Computed values

Crystal & Space group & Functional & Result \\
\hline
Al₂Pt₉Sb & P4/mmm, #123 & r²SCAN & density of states at the Fermi energy 0.44 per eV per atom \\
I₂O₄Pb₃Te & Amm2, #38 & r²SCAN & formation energy -1.14 eV/atom \\